Computed values

formula	space group	system	theory	remark	result
K2GePoO6	No. 146	-	DFT-r2SCAN	-	6p-projected electron count per Po site in the occupied bands 1.4; normalized first moment of the occupied Po 6p projected density of states about the VBM -4.02 eV; 2p-projected electron count per O site in the occupied bands 5.0; normalized first moment of the occupied O 2p projected density of states about the VBM -1.54 eV
tetragonal strontium hafnate	No. 140	Mg_Sr center, 1 in 6	r2SCAN+D3(BJ)-ATM	doubtful: the cell's symmetry or starting geometry may have kept it from a lower structure	substitution energy E_sub 3.1 eV
RbLiUCl6	P-31c	-	r2SCAN+U	-	ΔE_hull 4 meV atom⁻¹; density ρ 3.10 g/cm³
Zr4AuC2As	No. 187	-	DFT-r2SCAN	-	colour parameter L* 67; CIELAB a* (+ red, − green) -5; b* -7; C* value in CIELAB color space 9